DFT results

crystal & space group & method & result \\
\hline
Pt2Ag3Au3 & Pmmm & r²SCAN & energy above the convex hull 42 meV atom⁻¹; cohesion energy 3.81 eV atom⁻¹; electronic DOS g(E$_F$) 0.30 per eV per atom; band value of the electronic specific heat coefficient 5.60 mJ/(mol K²); crystallographic density D$_x$ 16.09 g/cc; formation energy with SOC -0.022 eV atom⁻¹ \\
tetragonal IrNb$_5$Ta$_2$ & I4/mmm & r²SCAN & energy above the convex hull 21 meV atom⁻¹; cohesion energy 7.14 eV atom⁻¹; electronic DOS g(E$_F$) 0.64 per eV per atom; band value of the electronic specific heat coefficient 12.00 mJ/(mol K²); crystallographic density D$_x$ 12.18 g/cc; formation energy with SOC -0.249 eV atom⁻¹ \\
orthorhombic CuPaSe$_3$ & Cmcm & r²SCAN & energy above the convex hull 0.0 meV atom⁻¹; cohesion energy 4.70 eV atom⁻¹; electronic DOS g(E$_F$) 0.06 per eV per atom; band value of the electronic specific heat coefficient 0.70 mJ/(mol K²); crystallographic density D$_x$ 7.62 g/cc; formation energy with SOC -1.142 eV atom⁻¹ \\
Fe2Pd8Sn & C2/m & r²SCAN & energy above the convex hull 24 meV atom⁻¹; cohesion energy 4.39 eV atom⁻¹; electronic DOS g(E$_F$) 0.51 per eV per atom; band value of the electronic specific heat coefficient 13.1 mJ/(mol K²); crystallographic density D$_x$ 10.89 g/cc; formation energy with SOC -0.256 eV atom⁻¹ \\
Pd2AgBi2 & Immm & r²SCAN & energy above the convex hull 117 meV atom⁻¹; cohesion energy 3.25 eV atom⁻¹; electronic DOS g(E$_F$) 0.42 per eV per atom; band value of the electronic specific heat coefficient 4.90 mJ/(mol K²); crystallographic density D$_x$ 11.66 g/cc; formation energy with SOC -0.074 eV atom⁻¹ \\
Ti6TaSn & Amm2 & r²SCAN & energy above the convex hull 104 meV atom⁻¹; cohesion energy 4.98 eV atom⁻¹; electronic DOS g(E$_F$) 1.05 per eV per atom; band value of the electronic specific heat coefficient 19.84 mJ/(mol K²); crystallographic density D$_x$ 6.86 g/cc; formation energy with SOC -0.071 eV atom⁻¹ \\
Sc8FeAl2 & C2/m & r²SCAN & energy above the convex hull 84 meV atom⁻¹; cohesion energy 4.16 eV atom⁻¹; electronic DOS g(E$_F$) 0.72 per eV per atom; band value of the electronic specific heat coefficient 18.7 mJ/(mol K²); crystallographic density D$_x$ 3.31 g/cc \\
Sr2GaSn & P21/m & r²SCAN & energy above the convex hull 38 meV atom⁻¹; cohesion energy 3.09 eV atom⁻¹; electronic DOS g(E$_F$) 0.47 per eV per atom; band value of the electronic specific heat coefficient 4.44 mJ/(mol K²); crystallographic density D$_x$ 4.58 g/cc; formation energy with SOC -0.672 eV atom⁻¹ \\
tetragonal CrPd$_{12}$Y$_3$ & P4/mmm & r²SCAN & energy above the convex hull 17 meV atom⁻¹; cohesion energy 4.75 eV atom⁻¹; electronic DOS g(E$_F$) 0.58 per eV per atom; band value of the electronic specific heat coefficient 21.9 mJ/(mol K²); crystallographic density D$_x$ 9.98 g/cc \\
Ba3InRu2O9 & P-3m1 & r²SCAN & energy above the convex hull 18 meV atom⁻¹; cohesion energy 5.25 eV atom⁻¹; electronic DOS g(E$_F$) 0.20 per eV per atom; band value of the electronic specific heat coefficient 7.0 mJ/(mol K²); crystallographic density D$_x$ 7.14 g/cc \\
TaCrRh6 & P4/mmm & r²SCAN & energy above the convex hull 33 meV atom⁻¹; cohesion energy 5.88 eV atom⁻¹; electronic DOS g(E$_F$) 0.74 per eV per atom; band value of the electronic specific heat coefficient 14.00 mJ/(mol K²); crystallographic density D$_x$ 12.58 g/cc; formation energy with SOC -0.368 eV atom⁻¹ \\
monoclinic IrRu$_2$ & Cm & r²SCAN & energy above the convex hull 12 meV atom⁻¹; cohesion energy 6.62 eV atom⁻¹; electronic DOS g(E$_F$) 0.79 per eV per atom; band value of the electronic specific heat coefficient 5.55 mJ/(mol K²); crystallographic density D$_x$ 15.91 g/cc; formation energy with SOC -0.050 eV atom⁻¹ \\